Calculated properties

We ran r²SCAN on a dilute Ge impurity in Rh2Pt (space group Pnma) and found that its heat of solution of Ge on Rh's site is -0.75 eV, its heat of solution of Ge on Rh's site at saturation is 0.71 eV, its change of volume by one atom of Ge on Rh's site is 0.6 Å³ and its binding energy of Ge on Rh's site with a vacancy is 0.23 eV.